DFT results

[BLYP] bowieite (Rh2S3): volume of the unit cell (20 atoms) = 339.8 Å³
[DFT-PBE] FeHI in P63/mmc (remark: not the ground state; doubtful): cell volume V = 122.6 Å³, number of atoms in the cell = 6
[DFT-PBEsol] BiCuO4 in Cmmm: conventional cell volume = 140.4 Å³, number of formula units Z = 2, volume per atom = 11.70 Å³
[DFT (LDA)] ScGaY2N4 in Pm: volume of the conventional unit cell = 116.5 Å³, number of atoms in the cell = 8
[rVV10] Hf3CuAl3Si2 in P-62m: unit cell volume = 148.4 Å³, number of formula units Z = 1
[r²SCAN+rVV10] Rb2ThF6 in P-62m: cell volume V = 152.5 Å³, number of atoms in the cell = 9
[DFT-r2SCAN] BiRh2Te3 in P21: unit cell volume (Z = 2) = 279.1 Å³
[GFN1-xTB (tight binding)] SnSi3 in Cmcm: cell volume = 387.7 Å³, number of formula units Z = 4
[r²SCAN+rVV10] Ca5Sn3 in P63/mcm: volume of the unit cell (Z = 2) = 509.4 Å³, volume per atom = 31.84 Å³
[PET-OMAD-S+D3(BJ) (machine-learned potential)] Cd2Hg2Cl3I5 in Pmm2 (remark: doubtful: it relaxed to a cell whose proportions differ from the given one's by over 8%): unit cell volume = 385.2 Å³, number of formula units Z = 1
[r²SCAN+rVV10] defect chalcopyrite CdGa2Te4 in I-4: cell volume V = 447.3 Å³, number of atoms in the cell = 14
[DFT-r2SCAN] Cs4TaSb3N8 in P-4: unit-cell volume = 332.6 Å³, number of formula units Z = 1
[DFT-r2SCAN] PrNiIn4 in Cmcm: cell volume = 542.4 Å³, number of atoms in the cell = 24, volume per atom = 22.60 Å³
[DFT-PBEsol] WAsSe4 in I41/a: unit cell volume (Z = 4) = 514.8 Å³, volume per atom = 21.45 Å³
[PET-OMAD-S (machine-learned potential)] MgCdHg2Se4 in P3m1: cell volume = 447.9 Å³, number of formula units Z = 2
[revPBE+D3(BJ)] niningerite (MgS): unit cell volume (Z = 4) = 134.0 Å³